Q: What does DFT-r2SCAN give for ScCo6Sn6 [P6/mmm]?
A: The energy above hull (E_hull) is 90 meV atom⁻¹, the E_coh per atom is 4.02 eV atom⁻¹, the DOS(E_F) is 0.58 per eV per atom, the bare Sommerfeld coefficient is 17.7 mJ/(mol K²), the theoretical density is 8.70 g/cm^3 and the formation energy E_f calculated with spin–orbit coupling (SOC) is -0.020 eV atom⁻¹.

Task: estimate the DFT-r2SCAN result for Ti5SnSi2 [I4/mcm].
Answer: energy above hull (E_hull) 34 meV atom⁻¹, E_coh per atom 5.15 eV atom⁻¹, DOS(E_F) 0.76 per eV per atom, bare Sommerfeld coefficient 14.24 mJ/(mol K²), theoretical density 5.17 g/cm^3 and formation energy E_f calculated with spin–orbit coupling (SOC) -0.646 eV atom⁻¹

Task: estimate the DFT-r2SCAN result for V2Al5Ge5 [Cmcm].
Answer: energy above hull (E_hull) 60 meV atom⁻¹, E_coh per atom 4.04 eV atom⁻¹, DOS(E_F) 0.29 per eV per atom, bare Sommerfeld coefficient 8.3 mJ/(mol K²) and theoretical density 5.07 g/cm^3

Q: What does DFT-r2SCAN give for Ti2Co2In [Immm]?
A: The energy above hull (E_hull) is 202 meV atom⁻¹, the E_coh per atom is 4.40 eV atom⁻¹, the DOS(E_F) is 0.64 per eV per atom, the bare Sommerfeld coefficient is 7.50 mJ/(mol K²) and the theoretical density is 7.24 g/cm^3.